Computed values

| Formula | Symmetry | System | Method | Result | lab value |
|---|---|---|---|---|---|
| tetragonal Y2ZnGa2 intermetallic | P4/mbm | - | r²SCAN | energy above the ground-state hull 89 meV/atom; cohesion energy 3.70 eV/atom; density of states at the Fermi energy 0.42 per eV per atom; γ_band 5.00 mJ/(mol K²); crystallographic density D_x 5.91 g/cc | - |
| tetragonal In2PBi | I-42d | - | PET-OMAD-S (machine-learned potential) | lowest q = 0 optical phonon frequency ν_opt (minus sign if imaginary) 29.76 1/cm; average linear thermal expansion coefficient at 300 K 9.196 ×10⁻⁶ K⁻¹; mean Gruneisen parameter ⟨γ⟩ (300 K) 0.983; heat capacity at constant pressure (300 K) 95.36 J/(mol K); entropy at 298.15 K 169.48 J/(mol K) | - |
| trigonal Mg3NbCo8 intermetallic | P3m1 | - | r²SCAN | energy above the ground-state hull 15 meV/atom; cohesion energy 4.12 eV/atom; density of states at the Fermi energy 0.88 per eV per atom; γ_band 24.8 mJ/(mol K²); crystallographic density D_x 6.77 g/cc | - |
| tetragonal Li2PbNiO4 (lithium lead nickel oxide) | P4122 | element: Li | harmonic phonons (r²SCAN+U, with PBEsol+U's Born charges) | ω_upper/ω_lower of the lowest-lying phonon gap (r2SCAN+U, 1 if none) 1; r2SCAN+U ZPE 56.7 meV/atom; vibrational contribution to the entropy at T = 298 K from r2SCAN with a Hubbard U correction 172.0 J/(mol K); harmonic isochoric heat capacity at 298 K from r2SCAN with a Hubbard U correction 163.2 J/(mol K); average vibrational frequency of Li atoms (r2SCAN+U) 303 1/cm; r2SCAN+U mean force constant of Li 43 N/m | - |
| tetragonal PrFeSi (praseodymium iron silicide) | P4/nmm | - | PBEsol+DMFT | γ 9.021 mJ/(mol K²) | - |
| hexagonal TmZr3 intermetallic | P63/mmc | - | r²SCAN, quasi-harmonic to first order, at constant pressure, with the electrons' part, if any | C_p(300 K) from r2SCAN 99.6 J/(mol K) | - |
| WC-type VN | P-6m2 | - | r²SCAN | energy above the ground-state hull 0.0 meV/atom; cohesion energy 6.09 eV/atom; density of states at the Fermi energy 0.10 per eV per atom; γ_band 0.48 mJ/(mol K²); crystallographic density D_x 6.36 g/cc | VN (B1, Fm-3m): Sommerfeld coefficient = 8.6 mJ/(mol K²) (low-temperature specific heat); VN (Fm-3m): density = 6 g/cm³; VN (rock-salt, Fm-3m): cohesive energy = 6.25 eV per atom |
| tetragonal Al3NbMo4 intermetallic | P4/mmm | -1.5% (100) biaxial strain | PBEsol+DMFT | γ 11.776 mJ/(mol K²) | - |
| tetragonal Ni14AlAs (nickel aluminum arsenide) | P4/mmm | - | r²SCAN | energy above the ground-state hull 50 meV/atom; cohesion energy 4.59 eV/atom; density of states at the Fermi energy 1.19 per eV per atom; γ_band 44.8 mJ/(mol K²); crystallographic density D_x 8.86 g/cc | - |
| tetragonal La2MnSb4 (lanthanum manganese antimonide) | P-4m2 | - | r²SCAN, harmonic, at constant volume | C_V(298 K) from r2SCAN harmonic phonons 170.1 J/(mol K) | - |
| monoclinic Cu2AgZn6 intermetallic | C2/m | - | r²SCAN | energy above the ground-state hull 59 meV/atom; cohesion energy 2.20 eV/atom; density of states at the Fermi energy 0.18 per eV per atom; γ_band 3.87 mJ/(mol K²); crystallographic density D_x 8.48 g/cc | - |
| monoclinic Y3MgNi intermetallic | P21/m | - | r²SCAN | energy above the ground-state hull 66 meV/atom; cohesion energy 3.88 eV/atom; density of states at the Fermi energy 0.69 per eV per atom; γ_band 8.10 mJ/(mol K²); crystallographic density D_x 4.34 g/cc | - |